Computed values

LiZnInSe3 (P1) by PET-OMAD-S (machine-learned potential) -> cell volume V (Z = 1) 147.3 Å³
AlNaS2 (R3m, rhombohedral) by AM05 -> unit cell volume (hexagonal axes, Z = 3) 218.5 Å³, volume per atom 18.21 Å³
Ca6SO2F6 (P-31m, trigonal) by HSE06+D3(BJ) -> volume of the unit cell (Z = 1) 217.4 Å³
HgSr (Pm-3m, cubic) by MACE-MPA-0 (machine-learned potential) -> volume of the conventional unit cell (Z = 1) 65.58 Å³
Ni2YGeP (I4mm, tetragonal) by DFT-r2SCAN -> volume of the conventional unit cell (10 atoms) 148.7 Å³, volume per atom 14.87 Å³
InAuGd (P-62m, hexagonal) by DFT-r2SCAN -> cell volume (9 atoms) 209.3 Å³, volume per atom 23.26 Å³
In2ZnGeN4 (I-42m, tetragonal) by vdW-DF2 -> cell volume V 236.0 Å³, number of atoms in the cell 16, volume per atom 14.75 Å³
L12 Pd3Y by AM05 -> unit cell volume 66.71 Å³, number of formula units Z 1
InSbTe3 (R3m, rhombohedral) by PBE+D3(BJ) -> cell volume V (hexagonal axes, Z = 3) 458.1 Å³
Al3Ga3Sb2P4 (Cm, monoclinic) by DFT-PBEsol -> volume of the unit cell 547.4 Å³, number of formula units Z 2
BeAl2Se4 (Fd-3m) by DFT-r2SCAN -> unit-cell volume 1096 Å³, number of formula units Z 8
Sc2AlO (P63/mmc) by MACE-MPA-0 (machine-learned potential) -> unit cell volume (Z = 2) 125.9 Å³, volume per atom 15.73 Å³
Ti3S2Se4 (P-3m1) by rVV10 -> unit-cell volume (9 atoms) 192.7 Å³
Nb3SBr7 (P3m1) by r2SCAN+D3(BJ) -> unit cell volume (11 atoms) 277.4 Å³, volume per atom 25.22 Å³
cubic Laves phase Zn2Hf by DFT-PBEsol -> cell volume 378.2 Å³, number of atoms in the cell 24
WCuO3 (Pm-3m, cubic) by MACE-MPA-0 (machine-learned potential) -> cell volume 62.39 Å³, number of atoms in the cell 5
Ba2YTaO6 (Fm-3m) by DFT-HSE06 -> volume of the unit cell 602.0 Å³, number of atoms in the cell 40
BiTeF (R3m) by r2SCAN+rVV10 -> unit cell volume (hexagonal axes, Z = 3) 242.8 Å³
Mo2WTaC4 (P3m1, trigonal) by DFT-PBEsol -> unit cell volume (8 atoms) 83.66 Å³
Pb3Si4C5Ge2 (Cm) by MACE-MPA-0 (machine-learned potential) -> conventional cell volume (28 atoms) 472.2 Å³
SnSeCl (P-1) by r2SCAN+rVV10 -> cell volume V (12 atoms) 378.1 Å³, volume per atom 31.51 Å³
CoFeMn2 (P4/mmm, tetragonal) by DFT-r2SCAN -> conventional cell volume 49.20 Å³, number of formula units Z 1, volume per atom 12.30 Å³
CuHfGeSi (P4/nmm, tetragonal) by DFT-r2SCAN -> conventional cell volume 124.6 Å³, number of formula units Z 2, volume per atom 15.58 Å³
Al3Cu3Ir2 (P-6m2, hexagonal) by PET-OMAD-S (machine-learned potential) -> cell volume V (8 atoms) 114.4 Å³, volume per atom 14.30 Å³
beta-GaS (P63/mmc) by r2SCAN+D4 -> unit cell volume 173.0 Å³, number of formula units Z 4, volume per atom 21.62 Å³
La16Pd15AuSb32 (I-42m) by r2SCAN+rVV10 -> volume of the unit cell (128 atoms) 3281 Å³
CaGe3Te4 (Pm, monoclinic) by MACE-MPA-0 (machine-learned potential) -> unit cell volume 233.5 Å³, number of formula units Z 1
LaAlS3 (R-3c) by DFT-r2SCAN -> unit cell volume (hexagonal axes, 30 atoms) 613.9 Å³
RhNiFe6 (I4/mmm, tetragonal) by DFT-r2SCAN -> unit-cell volume (Z = 2) 194.7 Å³
AlCu2Co2 (Imm2, orthorhombic) by PET-OMat-S (machine-learned potential) -> cell volume 117.8 Å³, number of formula units Z 2, volume per atom 11.78 Å³
HgSTe4 (Pmmn, orthorhombic) by DFT-PBE -> cell volume (12 atoms) 398.7 Å³, volume per atom 33.23 Å³
PbLi3 (Fm-3m, cubic) by DFT-r2SCAN -> volume of the conventional unit cell (16 atoms) 296.0 Å³